Calculated properties

1. Rh8Eu3B6 [Fmmm]: r²SCAN total magnetization per formula unit 20.29 μ_B
2. BeSiSb2 [P-4m2]: r2SCAN+rVV10 total spin moment 0.00 μB/formula unit
3. AlZn2CsTe4 [Ama2]: GGA-PBE net magnetic moment 0.00 μB per formula unit
4. PbCuPt2O6 [Cmmm]: LAK net magnetic moment 0.00 μB/formula unit
5. Na16Rb8Sb7AsSe32 [I-42m]: HSEsol magnetic moment 0.00 μB/formula unit
6. CdCuAgSiS4 [Pc]: r²SCAN magnetic moment 0.00 μB per formula unit
7. VHf3O8 [C2/m]: HSE03 (remark: another spin order may be lower) net magnetic moment 1.00 μB/formula unit
8. Fe6SiSnGe [P-6]: SCAN (remark: another spin order may be lower) magnetic moment per formula unit 13.17 μB
9. pyrite-type iridium dioxide: r²SCAN total magnetic moment 0.6 μB per formula unit
10. Ag2MgSr6 [Immm]: r²SCAN magnetic moment 0.69 μB per formula unit
11. Pd4Ba5S [Immm]: r²SCAN net magnetic moment 0.00 μB per formula unit
12. Sn4Mn4YLa2 [Immm]: PBEsol+SOC (remark: not the ground state) net magnetic moment 13.87 μB per formula unit